Calculations on CdGaSbS [R3m, no. 160] with r2SCAN+rVV10 yield an energy above hull of 14 meV/atom, a cohesive energy of 3.04 eV/atom, a density of 5.21 g/cm³ and a formation energy with spin-orbit coupling of -0.481 eV/atom. Calculations on V2O3F [C2, no. 5] with r2SCAN+U yield an energy above hull of 2 meV/atom and a density of 4.47 g/cm³. When V2O3F (rutile, P42/mnm) is measured, the density is 4.57 g/cm³ (X-ray density, X-ray cell). With r2SCAN+rVV10, we obtain for K2PuBr6 [C2/m, no. 12] an energy above hull of 13 meV/atom, a cohesive energy of 3.40 eV/atom, a density of 4.35 g/cm³ and a formation energy with spin-orbit coupling of -1.811 eV/atom. Calculations on Rb2SrV3F12 [C2/m, no. 12] with r2SCAN+U yield an energy above hull of 15 meV/atom and a density of 3.65 g/cm³.